First-principles data

With r²SCAN+rVV10, we obtain for the tetragonal BaMoO4(001)/cubic Cu3VS4(100) interface, lattice match 2 a shortest interatomic distance across the interface of 2.00 Å.
With r²SCAN, we obtain for Sr2CaF7 (C2/m) a formation energy relative to the convex hull of 65 meV per atom, an E_coh per atom of 4.94 eV/atom and a D_calc of 4.10 g cm⁻³.